DFT results

We ran r²SCAN on NaCu2O2 (Pnma) and found that its unit cell volume (20 atoms) is 236.6 Å³ and its volume per atom is 11.83 Å³. We ran r²SCAN+rVV10 on Cs3AgCl4 (C2, no. 5) and found that its unit cell volume is 1008 Å³ and its number of formula units Z is 4. We ran PBEsol on CaZn5O6 (P3m1, no. 156) and found that its unit cell volume (Z = 1) is 150.9 Å³. When BaIr3B2 (P6/mmm, no. 191) is calculated with PET-OMat-S (machine-learned potential), the unit cell volume is 87.50 Å³ and the number of atoms in the cell is 6. When Ge3Si (P-4m2, no. 115) is calculated with r²SCAN, the unit cell volume is 88.19 Å³ and the number of atoms in the cell is 4. When Na4MgTe2Cl2 (I4/mmm, no. 139) is calculated with r²SCAN, the unit cell volume is 462.1 Å³ and the number of formula units Z is 2. When V2Cr2Mo (Amm2, no. 38) is calculated with r²SCAN, the unit cell volume is 257.6 Å³ and the number of atoms in the cell is 20. We ran PBEsol on Pt5Au (Cmmm, no. 65) and found that its unit cell volume is 183.9 Å³, its number of atoms in the cell is 12 and its volume per atom is 15.32 Å³. We ran LDA on PdNiSi2 (P4mm) and found that its unit cell volume (Z = 1) is 49.98 Å³. We ran r²SCAN on ThHfZr2C4 (R3m) and found that its unit cell volume (hexagonal axes) is 343.2 Å³ and its number of atoms in the cell is 24. We ran SevenNet-l3i5 (machine-learned potential) on Hf3SnO8 (Amm2, no. 38) and found that its unit cell volume is 276.5 Å³ and its number of formula units Z is 2. When Te (P3121) is calculated with LDA (remark: doubtful: it relaxed to a cell whose proportions differ from the given one's by over 8%), the unit cell volume (3 atoms) is 96.50 Å³. We ran r²SCAN on CrIrSi2 (Pna21) and found that its unit cell volume (32 atoms) is 437.1 Å³. When Sc4AuAg2Cd (R-3m, no. 166) is calculated with PBEsol, the unit cell volume (hexagonal axes) is 471.6 Å³ and the number of atoms in the cell is 24. When Sr3MgCd3La (I4/mmm, no. 139) is calculated with r²SCAN, the unit cell volume is 1049 Å³ and the number of atoms in the cell is 32. When Ga2Al3As4Sb (R3m, no. 160) is calculated with PBE, the unit cell volume (hexagonal axes) is 745.1 Å³ and the number of formula units Z is 3. When SrLuCuS3 (Cmcm, no. 63) is calculated with r²SCAN, the unit cell volume is 506.1 Å³ and the number of formula units Z is 4. We ran r²SCAN+U on FeTiO3F (Cc, no. 9) and found that its unit cell volume is 259.9 Å³ and its number of formula units Z is 4. We ran r²SCAN+rVV10 on CoTiW2S6 (P-6m2) and found that its unit cell volume is 978.6 Å³ and its number of atoms in the cell is 60. We ran r²SCAN+rVV10 on Ga3AlAs2Bi2 (Cmm2) and found that its unit cell volume is 429.0 Å³ and its number of formula units Z is 2. When Lu4SnC2Sb (P-6m2) is calculated with PET-OMat-S (machine-learned potential), the unit cell volume is 165.6 Å³, the number of formula units Z is 1 and the volume per atom is 20.70 Å³. When Cd2Ge2As3P (C2, no. 5) is calculated with r²SCAN, the unit cell volume is 392.9 Å³, the number of formula units Z is 2 and the volume per atom is 24.55 Å³. We ran MACE-MPA-0 (machine-learned potential) on Zr2Ti3Si4 (P2_1/c, no. 14) and found that its unit cell volume (Z = 2) is 294.6 Å³ and its volume per atom is 16.37 Å³. We ran r²SCAN on NiP2O6 (C2/c) and found that its unit cell volume is 397.1 Å³ and its number of atoms in the cell is 36. When Hf3NbTi2N6 (C2/m, no. 12) is calculated with PET-OMAD-S (machine-learned potential), the unit cell volume is 254.3 Å³ and the number of formula units Z is 2. We ran r²SCAN on MgHgS2 (Cm, no. 8) and found that its unit cell volume is 177.4 Å³ and its number of atoms in the cell is 8. We ran PBEsol on Li2GeO3 (Cmc2_1, no. 36) and found that its unit cell volume is 254.9 Å³ and its number of formula units Z is 4. We ran LDA on AuSnAs (P3m1, no. 156) and found that its unit cell volume is 62.76 Å³ and its number of atoms in the cell is 3. When Sr2OBrI (C2/m, no. 12) is calculated with PBEsol, the unit cell volume (Z = 4) is 641.6 Å³. We ran r²SCAN on CsRbH4P2 (Pm) and found that its unit cell volume is 199.5 Å³ and its number of formula units Z is 1. We ran PET-MAD-S 1.6 (machine-learned potential) on Sc3Al2N5 (C2/m, no. 12) and found that its unit cell volume (20 atoms) is 203.3 Å³. When Sr2CuGa7 (P4mm, no. 99) is calculated with r²SCAN, the unit cell volume (Z = 1) is 202.4 Å³ and the volume per atom is 20.24 Å³.